## amorphous (Si0.93Zr0.07)O2
r²SCAN+rVV10 results
remark: a learned potential made the glass
mean Born charge of O: -1.66 e
mean Born charge of Si: 3.25 e
mean Born charge of Zr: 4.16 e

## amorphous Si20.5B15.4O64.1
r²SCAN+rVV10 results
remark: a learned potential made the glass; the cells have voids
mean Born charge of B: 2.20 e
mean Born charge of O: -1.56 e
mean Born charge of Si: 3.22 e

## amorphous gallium-germanium-tellurium-selenium (30 at.% Ga, 25 at.% Ge, 12 at.% Te and 33 at.% Se)
r²SCAN+rVV10 results
remark: a learned potential made the glass
mean Born charge of Ga: 2.27 e
mean Born charge of Ge: 0.93 e
mean Born charge of Se: -2.13 e
mean Born charge of Te: -1.72 e

## amorphous germanium-tellurium-sulfur (34 at.% Ge, 30 at.% Te and 36 at.% S)
r²SCAN+rVV10 results
remark: a learned potential made the glass
mean Born charge of Ge: 2.41 e
mean Born charge of S: -1.79 e
mean Born charge of Te: -0.59 e

## amorphous Hf18.2Sc18.2O63.6
r²SCAN+rVV10 results
remark: a learned potential made the glass
mean Born charge of Hf: 4.94 e
mean Born charge of O: -2.50 e
mean Born charge of Sc: 3.78 e

## amorphous Si23B12.4O64.6
r²SCAN+rVV10 results
remark: a learned potential made the glass
mean Born charge of B: 2.25 e
mean Born charge of O: -1.57 e
mean Born charge of Si: 3.23 e